Computed values

- monoclinic C4H8AgN3S (space group P21/m): r2SCAN+rVV10 shifted to the HSE06 gap principal index of refraction at λ = 589 nm with vibration direction 25° from c 1.70, refractive index along the b axis at 589 nm 1.87, refractive index at 589 nm in a direction 24° from the a axis 1.91
- Ca2(O2)F5 (space group Cmmm): r2SCAN shifted to the HSE06 gap n (E ∥ a, λ = 589 nm) 2.84, refractive index along the b axis at 589 nm 2.84, refractive index for 589 nm light polarised parallel to the c-axis 1.44
- monoclinic CuZn<sub>2</sub>F<sub>6</sub> (space group P2<sub>1</sub>/c): r2SCAN shifted to the HSE06 gap refractive index along the b axis at 589 nm 1.46, principal index of refraction at λ = 589 nm with vibration direction 47° from c 1.48, refractive index at 589 nm in a direction 18° from the a axis 1.51
- orthorhombic SrPb<sub>4</sub>S<sub>5</sub> (space group Immm): r2SCAN+rVV10 shifted to the HSE06 gap n (E ∥ a, λ = 589 nm) 3.86, refractive index along the b axis at 589 nm 4.11, refractive index for 589 nm light polarised parallel to the c-axis 3.78
- triclinic Cu<sub>2</sub>C<sub>4</sub>N<sub>2</sub>H<sub>3</sub>SCl (space group P-1): r2SCAN+rVV10 shifted to the HSE06 gap refractive index at 589 nm in a direction 25° from the a axis 2.11, 589 nm refractive index along an indicatrix axis inclined at 26° to b 2.54, principal index of refraction at λ = 589 nm with vibration direction 26° from c 2.89
- C14H13Cl2NO4 (space group P-1): r2SCAN+rVV10 shifted to the HSE06 gap principal index of refraction at λ = 589 nm with vibration direction 38° from c 1.58, refractive index at 589 nm in a direction 42° from the a axis 1.79, 589 nm refractive index along an indicatrix axis inclined at 28° to b 1.85
- SnGe2Si (space group I-42d): r2SCAN shifted to the HSE06 gap n<sub>o</sub>(589 nm) 5.65, refractive index for 589 nm light polarised parallel to the c-axis 5.84
- triclinic C<sub>14</sub>H<sub>12</sub>N<sub>2</sub>O<sub>4</sub>SZn (space group P-1): r2SCAN+rVV10 shifted to the HSE06 gap refractive index at 589 nm in a direction 38° from the a axis 1.59, principal index of refraction at λ = 589 nm with vibration direction 40° from c 2.00, 589 nm refractive index along an indicatrix axis inclined at 47° to b 2.19
- Bi4As2Se3 (space group P-3m1): r2SCAN+rVV10 shifted to the HSE06 gap n<sub>o</sub>(589 nm) 5.93, refractive index for 589 nm light polarised parallel to the c-axis 7.82
- tetragonal CuMnFeO<sub>4</sub> (space group P4<sub>1</sub>22): r2SCAN+U shifted to the HSE06 gap n<sub>o</sub>(589 nm) 2.21, refractive index for 589 nm light polarised parallel to the c-axis 2.04
- Ca2IBr3 (space group P-3m1): r2SCAN+rVV10 shifted to the HSE06 gap n<sub>o</sub>(589 nm) 1.85, refractive index for 589 nm light polarised parallel to the c-axis 1.82
- orthorhombic RbLiPm<sub>2</sub>Se<sub>4</sub> (space group Cmcm): r2SCAN+rVV10 shifted to the HSE06 gap n (E ∥ a, λ = 589 nm) 2.63, refractive index along the b axis at 589 nm 2.53, refractive index for 589 nm light polarised parallel to the c-axis 2.56
- monoclinic RbNp(PO<sub>4</sub>)<sub>2</sub> (space group C2/m): r2SCAN shifted to the HSE06 gap principal index of refraction at λ = 589 nm with vibration direction 12° from c 1.74, refractive index along the b axis at 589 nm 1.75, refractive index at 589 nm in a direction 17° from the a axis 1.80
- monoclinic C<sub>4</sub>H<sub>8</sub>ClCuOS (space group P2<sub>1</sub>/c): r2SCAN+rVV10 shifted to the HSE06 gap refractive index at 589 nm in a direction 24° from the a axis 1.79, refractive index along the b axis at 589 nm 1.81, principal index of refraction at λ = 589 nm with vibration direction 37° from c 1.81
- monoclinic Sr<sub>2</sub>PtTiO<sub>6</sub> (space group P2<sub>1</sub>/c): r2SCAN shifted to the HSE06 gap refractive index along the b axis at 589 nm 2.48, principal index of refraction at λ = 589 nm with vibration direction 7° from c 2.48, RI at 589 nm (almost normal to the bc plane) 2.49
- trigonal FrPtAtO<sub>6</sub> (space group P312): r2SCAN shifted to the HSE06 gap n<sub>o</sub>(589 nm) 3.35, refractive index for 589 nm light polarised parallel to the c-axis 2.06
- monoclinic Nb<sub>2</sub>OF<sub>8</sub> (space group P2/c): r2SCAN+rVV10 shifted to the HSE06 gap refractive index n for 589 nm light polarised almost normal to the a–b plane 1.63, refractive index along the b axis at 589 nm 1.67, refractive index at 589 nm in a direction 4° from the a axis 1.74
- monoclinic Na<sub>2</sub>Y<sub>2</sub>SnS<sub>6</sub> (space group C2/m): r2SCAN shifted to the HSE06 gap RI (λ = 589 nm, ⊥ ab plane) 2.28, n (E ∥ a, λ = 589 nm) 2.55, refractive index along the b axis at 589 nm 2.55
- tetragonal CsRbCaBr<sub>4</sub> (space group I4mm): r2SCAN+rVV10 shifted to the HSE06 gap n<sub>o</sub>(589 nm) 1.69, refractive index for 589 nm light polarised parallel to the c-axis 1.70
- trigonal Rb<sub>2</sub>KAs<sub>2</sub>Cl<sub>9</sub> (space group P321): r2SCAN+rVV10 shifted to the HSE06 gap n<sub>o</sub>(589 nm) 2.15, refractive index for 589 nm light polarised parallel to the c-axis 2.16
- triclinic PaHBr<sub>6</sub> (space group P-1): r2SCAN+rVV10 shifted to the HSE06 gap 589 nm refractive index along an indicatrix axis inclined at 39° to b 1.90, refractive index at 589 nm in a direction 32° from the a axis 2.05, 589 nm refractive index along an indicatrix axis inclined at 51° to b 2.18
- monoclinic AgTeAt (space group C2/m): r2SCAN+rVV10 shifted to the HSE06 gap refractive index along the b axis at 589 nm 3.42, refractive index for 589 nm light polarised parallel to the c-axis 2.91, refractive index at 589 nm normal to the bc plane 5.31
- monoclinic Na<sub>3</sub>Y<sub>2</sub>MnO<sub>6</sub> (space group C2/m): r2SCAN+U shifted to the HSE06 gap principal index of refraction at λ = 589 nm with vibration direction 31° from c 1.82, refractive index along the b axis at 589 nm 1.91, refractive index at 589 nm in a direction 13° from the a axis 1.99
- CaYAuS3 (space group Cmcm): r2SCAN shifted to the HSE06 gap n (E ∥ a, λ = 589 nm) 2.80, refractive index along the b axis at 589 nm 2.80, refractive index for 589 nm light polarised parallel to the c-axis 2.82